PBE0 gives the Ti-Mg pair (Ti_Hf–Mg_Hf) in o-HfO2 [Pca2_1] (remark: Mg_Hf–Ti_Hf(-4) may not be converged) an E(3-/4-) - E_VBM of 5.96 eV.